Simulation summary

trigonal NaLiSO4 in P-3 / a learned potential, harmonic, on a structure that the potential relaxed and DFT didn't / ratio of the lowest phonon gap's upper edge to its lower (1 if there is no gap) by a learned potential: 1.21 / zero-point energy by a learned potential: 88.4 meV per atom / vibrational entropy at 298 K by a learned potential: 140.7 J/(mol K)
hexagonal CsTc3Te3 in P63/m / a learned potential, harmonic, on a structure that the potential relaxed and DFT didn't / ratio of the lowest phonon gap's upper edge to its lower (1 if there is no gap) by a learned potential: 1.14 / zero-point energy by a learned potential: 25.8 meV per atom / vibrational entropy at 298 K by a learned potential: 274.4 J/(mol K)
cubic NaBaIrH6 in F-43m / PBEsol, quasi-harmonic to first order, at constant pressure / heat capacity at constant pressure at 300 K by PBEsol: 122.4 J/(mol K)
cubic CsPaSe3 in Pm-3m, element: Cs / PET-MAD, harmonic (on a structure that the potential relaxed and DFT didn't) / ratio of the lowest phonon gap's upper edge to its lower (1 if there is no gap) by a learned potential: 1 / zero-point energy by a learned potential: 17.7 meV per atom / vibrational entropy at 298 K by a learned potential: 241.0 J/(mol K) / harmonic heat capacity at 298 K by a learned potential: 122.0 J/(mol K) / frequency of the octahedra's tilt (negative if imaginary) by a learned potential: 25 cm⁻¹ / mean frequency of Cs's vibrations by a learned potential: 62 cm⁻¹